First-principles data

[r2SCAN and HSE06] Cu1 Gd1 S2 (P2₁/c): electronic permittivity = 7.57, ionic permittivity = 9.89, refractive index = 2.75, birefringence = 0.091, reflectance below the gap = 0.218, electronic polarisability = 12.4 Å³ per formula unit
[r2SCAN] CoRh2Al8 (Immm): states at the Fermi level = 0.26 per eV per atom
[r2SCAN with HSE06 band edges] Hf2 Pt4 Sb4 Zr1 (I-42m), point defect Se_{Sb}, site 4c at 0 0.5 0 (remark: further charges may be stable): unpaired electrons (charge +1) = 0.00, unpaired electrons (charge 0) = 1
[r2SCAN] Cu2PdIn (F-43m): volume = 14.7 Å³ per atom
[r2SCAN] β-CuCNS (R3m), +1.6% uniaxial strain along [11-20]: hole mass (harmonic mean over directions) = 0.707 m_e, energy relative to the unstrained cell = 0.420 meV/atom, uniaxial stress, positive in tension = 0.589 GPa
[r2SCAN+rVV10] P63/mmc WSe2(0001) on Imma MgB7(011): work of separation = 0.611 J/m², shortest distance across = 2.27 Å, interface dipole = -0.641 eV
[r2SCAN] Co1 N1 Sr2 Zn1 (P4/mmm): unscreened plasma energy of free electrons = 3.03 eV, least unscreened plasma energy over polarisations = 2.93 eV, sunlight absorbed by an opaque piece = 48 %, daylight through a 10 nm film = 42 %, width of hyperbolic range = 0.00 eV
[PBEsol] Zr3Pd2N2 (R-3m), (10-14) surface: work function = 3.46 eV
[r2SCAN] Gd7 O12 Y1 (I2₁2₁2₁): formation energy = -3.74 eV per atom
[r2SCAN + spin-orbit coupling] As1 In3 Se4 Zn1 (P1): undoped carriers of each sign (600 K) = 1.6e+14 per cm³, undoped carriers of each sign (900 K) = 1.6e+16 per cm³
[r2SCAN+rVV10 with HSE06 band edges] SrY₂O₄(100) [Pnma] on top of Pd₃P₂S₈(0001) [P-3m1]: valence offset (film less substrate) = 1.21 eV, conduction offset (film less substrate) = 3.99 eV
[PBEsol] Cd4 S5 Te2 Zn3 (R3m): lowest optical phonon at the zone centre (negative if imaginary) = 16.99 cm⁻¹